Y2RuMnO6 (#225) | CHGNet 0.3.0 (machine-learned potential) | unit cell volume (Z = 4): 475.3 Å³ | volume per atom: 11.88 Å³
cubic perovskite CsMgCl3 | DFT-r2SCAN | unit cell volume: 130.2 Å³ | number of atoms in the cell: 5 | volume per atom: 26.03 Å³
BaPd2Al2 (#139) | DFT-r2SCAN | unit cell volume (10 atoms): 226.7 Å³
MnFePd (#107) | DFT-PBE | unit cell volume: 78.50 Å³ | number of formula units Z: 2
FeNi2 (#69) | MACE-MPA-0 (machine-learned potential) | unit cell volume (Z = 4): 135.5 Å³
In3AlP3As (#38) | DFT-r2SCAN | unit cell volume: 399.6 Å³ | number of atoms in the cell: 16
AgCu2In (#216) | PET-OMat-S (machine-learned potential) | unit cell volume: 254.9 Å³ | number of formula units Z: 4 | volume per atom: 15.93 Å³
MgZnZr2Rh2 (#74) | HSEsol | unit cell volume: 398.5 Å³ | number of atoms in the cell: 24
ScPt (#63) | DFT-r2SCAN | unit cell volume (8 atoms): 148.6 Å³
KRb2Ag3O6 (#10) | vdW-DF-C09 | unit cell volume (12 atoms): 198.9 Å³
MgCd2Zn2O5 (#8) | PET-OMat-S (machine-learned potential) | unit cell volume (20 atoms): 280.7 Å³
SrAuO2 (#12) | r2SCAN+D4 | unit cell volume (16 atoms): 250.6 Å³